{"formula": "MoRu2Si (molybdenum ruthenium silicide)", "sg": "#123", "xc": "GGA-PBEsol", "volume of the unit cell [Å³]": 53.09, "number of formula units Z": 1}
{"formula": "Zn3Sb2(NH3)12S8·2NH3", "sg": "#2", "xc": "r²SCAN+rVV10", "unit cell volume (Z = 1) [Å³]": 749.3}